Computed values

formula & space group & method & remark & result \\
\hline
Bi1 Se1 Sn1 & #156 & r2SCAN+rVV10 & - & ΔE$_{hull}$ 58 meV/atom; atomization energy per atom 3.17 eV atom⁻¹; crystallographic density D$_x$ 7.47 g/cm³; energy of formation including the spin-orbit interaction -0.246 eV atom⁻¹ \\
Cl6 Cs1 Ho1 Sr1 & #149 & r2SCAN+rVV10 & 4f levels left out & ΔE$_{hull}$ 63 meV/atom; crystallographic density D$_x$ 3.03 g/cm³ \\
I4 O20 Tl2 U3 & #2 & DFT (r2SCAN) & - & ΔE$_{hull}$ 0.0 meV/atom; atomization energy per atom 4.46 eV atom⁻¹; crystallographic density D$_x$ 6.49 g/cm³; energy of formation including the spin-orbit interaction -1.613 eV atom⁻¹ \\
Br1 La1 O3 Ti1 & #12 & DFT (r2SCAN) & - & ΔE$_{hull}$ 23 meV/atom; atomization energy per atom 6.37 eV atom⁻¹; crystallographic density D$_x$ 4.96 g/cm³ \\
TlScF4 & C2/c & DFT (r2SCAN) & - & ΔE$_{hull}$ 0.0 meV/atom; atomization energy per atom 5.11 eV atom⁻¹; crystallographic density D$_x$ 5.50 g/cm³; energy of formation including the spin-orbit interaction -3.473 eV atom⁻¹ \\
Ca1 I4 Yb1 & #12 & r2SCAN+rVV10 & - & ΔE$_{hull}$ 0.0 meV/atom; atomization energy per atom 3.51 eV atom⁻¹; crystallographic density D$_x$ 5.03 g/cm³; energy of formation including the spin-orbit interaction -1.758 eV atom⁻¹ \\
FrYSe4 & P4/nbm & r2SCAN+rVV10 & - & ΔE$_{hull}$ 0.0 meV/atom; crystallographic density D$_x$ 5.83 g/cm³; energy of formation including the spin-orbit interaction -1.358 eV atom⁻¹ \\
O11 P2 W2 & #11 & DFT (r2SCAN) & - & ΔE$_{hull}$ 5 meV/atom; atomization energy per atom 5.90 eV atom⁻¹; crystallographic density D$_x$ 5.21 g/cm³; energy of formation including the spin-orbit interaction -2.298 eV atom⁻¹ \\